{"formula": "C14 Mn2Sc", "xc": "PBE0", "cell volume [Å³]": 230.9, "number of formula units Z": 4}
{"formula": "Mg3ZnY2Si4", "sg": "Fmmm", "xc": "r²SCAN-L", "cell volume V (40 atoms) [Å³]": 766.8, "volume per atom [Å³]": 19.17}
{"formula": "trigonal PdMn2", "sg": "P-3m1, #164", "xc": "SCAN", "remark": "doubtful", "unit cell volume [Å³]": 35.56, "number of formula units Z": 1}
{"formula": "tetragonal Ga3Lu", "sg": "I4/mmm, #139", "xc": "PET-OMat-S (machine-learned potential)", "unit cell volume (Z = 8) [Å³]": 615.4}
{"formula": "tetragonal Al5Au3Mg", "sg": "P4/nmm, #129", "xc": "r2SCAN meta-GGA", "volume of the unit cell [Å³]": 330.5, "number of atoms in the cell": 18, "volume per atom [Å³]": 18.36}
{"formula": "cubic SnTiSr2O6", "sg": "Fm-3m, #225", "xc": "DFT (PBE)", "cell volume [Å³]": 520.6, "number of formula units Z": 4, "volume per atom [Å³]": 13.02}
{"formula": "tetragonal PbKSb", "sg": "P4/nmm, #129", "xc": "DFT (PBEsol)", "cell volume V [Å³]": 227.0, "number of atoms in the cell": 6}
{"formula": "orthorhombic AuPtLa", "sg": "Pmma, #51", "xc": "r2SCAN meta-GGA", "unit cell volume [Å³]": 410.2, "number of formula units Z": 6}
{"formula": "Zn2SnSiP4", "sg": "I-4", "xc": "r2SCAN meta-GGA", "volume of the unit cell [Å³]": 331.2, "number of formula units Z": 2}
{"formula": "monoclinic V4Ni2O9", "sg": "Cc, #9", "xc": "HSE06 hybrid DFT", "conventional cell volume [Å³]": 591.0, "number of formula units Z": 4}
{"formula": "Ge6SSe3Te2", "sg": "Pmm2", "xc": "SevenNet-0 (machine-learned potential)", "cell volume (12 atoms) [Å³]": 308.1}
{"formula": "Mg2Cd3ZnTe6", "sg": "P-4m2", "xc": "vdW-DF3-opt1", "cell volume V (Z = 1) [Å³]": 392.8}
{"formula": "tetragonal CuAg", "sg": "P4/mmm, #123", "xc": "HSE06 hybrid DFT", "unit cell volume [Å³]": 29.89, "number of atoms in the cell": 2}
{"formula": "trigonal IrAg2Mn9N3", "sg": "P-3m1, #164", "xc": "SevenNet-l3i5 (machine-learned potential)", "conventional cell volume (15 atoms) [Å³]": 183.2}
{"formula": "trigonal Ge3Si", "sg": "P3m1, #156", "xc": "GFN1-xTB (tight binding)", "conventional cell volume (8 atoms) [Å³]": 189.6, "volume per atom [Å³]": 23.70}
{"formula": "orthorhombic Ni2CoSi6", "sg": "Immm, #71", "xc": "MACE-MPA-0 (machine-learned potential)", "unit cell volume [Å³]": 238.1, "number of formula units Z": 2, "volume per atom [Å³]": 13.23}
{"formula": "rhombohedral Mo3InCd2Se8", "sg": "R-3m, #166", "xc": "r2SCAN meta-GGA", "conventional cell volume (hexagonal axes, 42 atoms) [Å³]": 1048}
{"formula": "rhombohedral ZnMg4Se5", "sg": "R-3m, #166", "xc": "WC", "conventional cell volume (hexagonal axes, 30 atoms) [Å³]": 598.7}
{"formula": "tetragonal YSrO2Br", "sg": "I4mm, #107", "xc": "MACE-MPA-0 (machine-learned potential)", "unit cell volume [Å³]": 218.8, "number of atoms in the cell": 10, "volume per atom [Å³]": 21.88}
{"formula": "rhombohedral tin(IV) sulfide (SnS2)", "sg": "R-3m, #166", "xc": "HSE06+D3", "unit cell volume (hexagonal axes) [Å³]": 197.8, "number of atoms in the cell": 9}
{"formula": "hexagonal niobium monoselenide (NbSe)", "sg": "P-6m2, #187", "xc": "r2SCAN meta-GGA", "volume of the conventional unit cell [Å³]": 35.68, "number of atoms in the cell": 2}
{"formula": "Ta5MoCo4", "sg": "P4/mmm", "xc": "EAM (force field)", "volume of the conventional unit cell [Å³]": 147.6, "number of atoms in the cell": 10}
{"formula": "SrSi2-type barium silicide", "xc": "MACE-MPA-0 (machine-learned potential)", "volume of the unit cell [Å³]": 304.1, "number of atoms in the cell": 12}
{"formula": "trigonal NiPt2", "sg": "P-3m1, #164", "xc": "r2SCAN meta-GGA", "cell volume [Å³]": 42.48, "number of atoms in the cell": 3}